Compound, Symmetry, Theory, Result
I4 Sb1 Tl1, No. 4, HSE06+D3, volume of the conventional unit cell 483.4 Å³; number of atoms in the cell 12
K3LuNb2O8, P-3m1, MACE-MPA-0 (machine-learned potential), volume of the conventional unit cell (Z = 1) 254.1 Å³; volume per atom 18.15 Å³
B1 lead(II) selenide, -, LDA, volume of the conventional unit cell (Z = 4) 216.3 Å³
Ga2 La3 Pd6, No. 229, r²SCAN, volume of the conventional unit cell 892.8 Å³; number of formula units Z 4